Computed values

zirconium tin germanide Zr4SnGe (space group Imma); HSE06; unit cell volume: 514.8 Å³; number of formula units Z: 4
V-Rh compound VRh (space group P4/mmm); r2SCAN; unit cell volume (Z = 1): 26.80 Å³; volume per atom: 13.40 Å³
Ca-Pb compound CaPb3 (space group Pm-3m); PBE; unit cell volume (4 atoms): 122.2 Å³; volume per atom: 30.54 Å³
Gd-Pd-Bi compound GdPd2Bi (space group Fm-3m); r2SCAN; unit cell volume (Z = 4): 332.3 Å³; volume per atom: 20.77 Å³
ZnGeTeO6 (space group P42nm); HSE06; unit cell volume: 186.7 Å³; number of formula units Z: 2
delafossite PdCoO2; r2SCAN; unit cell volume (hexagonal axes, Z = 3): 123.2 Å³
Zr-Rh-Ga compound ZrRhGa (space group Pnma); r2SCAN+SOC; unit cell volume: 203.8 Å³; number of atoms in the cell: 12
rubidium niobium sulfide RbNbS3 (space group P63mc); HSEsol; unit cell volume: 258.6 Å³; number of formula units Z: 2
barium lead sulfide Ba3PbS4 (space group P4/mmm); BEEF-vdW; unit cell volume: 258.0 Å³; number of atoms in the cell: 8
Sc2AsN (space group Cm); PBEsol; unit cell volume (Z = 6): 453.9 Å³
LiY (space group Cmmm); PBEsol; unit cell volume (Z = 2): 99.83 Å³; volume per atom: 24.96 Å³
AgZn (space group Pnma); r2SCAN; unit cell volume: 124.6 Å³; number of formula units Z: 4; volume per atom: 15.58 Å³
ZnS2C2O6F6 (space group R-3); rev-vdW-DF2; unit cell volume (hexagonal axes): 648.5 Å³; number of atoms in the cell: 51
Sc-Co-Rh-Sn compound Sc2Co3RhSn2 (space group Fmmm); HSE06; unit cell volume: 507.8 Å³; number of atoms in the cell: 32
Ni2PAs (space group Amm2); PET-MAD-S 1.6 (machine-learned potential); unit cell volume (24 atoms): 316.2 Å³
Y2FeCrO6 (space group P21/c); r2SCAN+U; unit cell volume (Z = 2): 222.6 Å³